Calculated properties

| Formula | Symmetry | Functional | Result |
|---|---|---|---|
| SrMn$_2$Co$_2$Al$_2$Si$_2$ | P4mm, tetragonal | r2SCAN meta-GGA | volume of the conventional unit cell 137.9 Å³; number of formula units Z 1 |
| V$_2$MoAu | P4/nmm, tetragonal | MACE-MPA-0 (machine-learned potential) | volume of the conventional unit cell 121.0 Å³; number of atoms in the cell 8; volume per atom 15.13 Å³ |